Simulation summary

Formula  Space group  Case  Functional  Remark  Result
Sr3Ge2B6O16  P-1, triclinic  at 300 K  DFT-r2SCAN  -  frequency at which the normalised accumulated lattice thermal conductivity reaches 50% 61 cm-1; frequency at which the normalised accumulated lattice thermal conductivity reaches 90% 183 cm-1
MgSeO4  Cmcm, orthorhombic  -  DFT-r2SCAN  -  G-modulus 47.0 GPa; Young's modulus E 115 GPa; transverse contraction ratio 0.22; density 3.83 g/cm³; bulk modulus B 63.2 GPa; universal anisotropy index (5G_V/G_R + K_V/K_R − 6) 0.54
Cd6STe5  C222, orthorhombic  -  DFT-r2SCAN  -  electron effective mass m* 0.10 m_0
Si2ON2  Cmc21, orthorhombic  C-for-O substitution (C_O)  r2SCAN with HSE06 band edges  -  ZPL energy for hole capture by the -1 charge state 3.47 eV; lattice reorganization energy λ (h⁺ capture, initial q = -1) 0.98 eV; average vibrational quantum for hole capture by a center of charge -1 80 meV; lower-bound Huang-Rhys factor for capture of a hole by the defect with charge -1 12.3; classical energy barrier for hole capture by multiphonon emission at charge -1 1.57 eV; emission peak energy for radiative hole capture in charge state -1 2.48 eV
FrMnF3 (francium manganese fluoride)  R-3m, rhombohedral  -  r2SCAN+U  -  net magnetic moment μ 0.0 μB/atom
SrCu2O3 (strontium copper oxide)  Cmmm, orthorhombic  at 600 K  DFT-r2SCAN  -  median v_g (heat carriers, highest-κ direction) 2.9 km s⁻¹; median τ_ph (heat carriers, highest-κ direction) 1.9 ps
P-6m2 WC(10-10) on P-62m NaO(10-10)  -  -  r2SCAN+rVV10 with HSE06 band edges  this method failed a lab check: a barrier's change between two metals on one substrate  φ_Bn 2.24 eV; φ_Bp 1.73 eV
antiperovskite Y3AlC  -  -  DFT-r2SCAN  -  unscreened plasma frequency 0.77 eV; rms band velocity at the Fermi level 2.49 ×10⁵ m/s; figure of merit ρ_0λ 220 ×10⁻¹⁶ Ω m²